Within r2SCAN+U, MgMn3O7 [R-3] is found to have a rms displacement along one axis at 0 K (Mg) of 0.051 Å, a rms displacement along one axis at 0 K (Mn) of 0.036 Å and a rms displacement along one axis at 0 K (O) of 0.052 Å.